Calculated properties

Be4RuMn in F-43m by DFT-r2SCAN -> n(Mn 3d) per atom summed over filled states 5.5, occupied Mn 3d band center relative to the Fermi level -2.73 eV, n(Ru 4d) per atom summed over filled states 7.3, occupied Ru 4d band center relative to the Fermi level -2.65 eV
ScAlF6 in Fm-3m by DFT-r2SCAN -> n(Sc 3d) per atom summed over filled states 1.0, Sc 3d-band center vs. VBM (occupied states) -2.42 eV, n(Al 3p) per atom summed over filled states 0.5, Al 3p-band center vs. VBM (occupied states) -3.16 eV, n(F 2p) per atom summed over filled states 5.6, F 2p-band center vs. VBM (occupied states) -1.69 eV
BaMg4AuZn2 in R-3m by DFT-r2SCAN -> n(Ba 5p) per atom summed over filled states 6.0, occupied Ba 5p band center relative to the Fermi level -14.05 eV, n(Au 5d) per atom summed over filled states 9.8, occupied Au 5d band center relative to the Fermi level -5.19 eV, n(Zn 3d) per atom summed over filled states 10, occupied Zn 3d band center relative to the Fermi level -7.34 eV
Rh3InCa2O8 in R3m by DFT-r2SCAN -> n(O 2p) per atom summed over filled states 5.0, O 2p-band center vs. VBM (occupied states) -4.31 eV
Ag2NaRb3As2 in Pm by r²SCAN+rVV10 -> n(Rb 4p) per atom summed over filled states 6.0, Rb 4p-band center vs. VBM (occupied states) -11.82 eV, n(Ag 4d) per atom summed over filled states 9.8, Ag 4d-band center vs. VBM (occupied states) -4.00 eV, n(As 4s) per atom summed over filled states 1.8, As 4s-band center vs. VBM (occupied states) -9.51 eV
Mo4Nb3Ta2 in P-3m1 by DFT-r2SCAN -> n(Ta 5d) per atom summed over filled states 3.8, occupied Ta 5d band center relative to the Fermi level -2.04 eV, n(Nb 4d) per atom summed over filled states 4.2, occupied Nb 4d band center relative to the Fermi level -2.00 eV, n(Mo 4d) per atom summed over filled states 5.3, occupied Mo 4d band center relative to the Fermi level -1.97 eV
Rb3BAs2 in C2/c by r²SCAN+rVV10 -> n(Rb 4p) per atom summed over filled states 6.0, Rb 4p-band center vs. VBM (occupied states) -11.70 eV, n(B 2p) per atom summed over filled states 2.5, n(As 4s) per atom summed over filled states 1.6, As 4s-band center vs. VBM (occupied states) -9.47 eV, n(As 4p) per atom summed over filled states 4.1
Ca2Rb3Cl2F5 in I4/mmm by DFT-r2SCAN -> n(Rb 4p) per atom summed over filled states 6.0, Rb 4p-band center vs. VBM (occupied states) -8.17 eV, n(Cl 3p) per atom summed over filled states 5.8, Cl 3p-band center vs. VBM (occupied states) -0.43 eV, n(F 2p) per atom summed over filled states 5.8, F 2p-band center vs. VBM (occupied states) -2.10 eV